First-principles data

| Compound | Space group | Case | Method | Remark | Result |
|---|---|---|---|---|---|
| KCd4As3 | R-3m | (10-14)-oriented surface, top layer Cd, then Cd and As | r2SCAN+rVV10 | - | surface energy σ 0.46 J/m2 |
| Hg2ZnTe3 | Cc | - | r2SCAN+SOC | The undoped crystal's own electrons and holes change the coefficient by 10 μV/K or more up to 10¹⁹ per cm³ at 300 K, up to 10¹⁹ at 600 K and up to 10²⁰ at 900 K, and the second set's often at heavier doping and lower temperature too. Those values, of which some even have their sign reversed, hang on the gap, and on giving electrons and holes the same relaxation time. r2SCAN usually makes a gap too narrow. HSE06 gives these bands a gap of 0.38 eV | relaxation-time-normalized conductivity at 300 K (undoped, third-highest principal value) 0.33 ×10¹⁸ per Ω m s; relaxation-time-normalized conductivity at 600 K (undoped, third-highest principal value) 0.88 ×10¹⁸ per Ω m s; relaxation-time-normalized conductivity at 900 K (undoped, third-highest principal value) 1.7 ×10¹⁸ per Ω m s |